GGA-PBEsol gives CuRh2Pr2 (#64) (remark: 4f moments left out) a net magnetic moment of 0.00 μB per formula unit. HSE gives CoCu16La7O32 (#1) a magnetic moment per formula unit of 12.00 μB. r²SCAN predicts that SrPd5Sn3 (Cmcm) has a magnetic moment per formula unit of 0.00 μB. r²SCAN gives Be3CaTeO7 (#186) a total moment μ_tot of 0.00 μB per formula unit.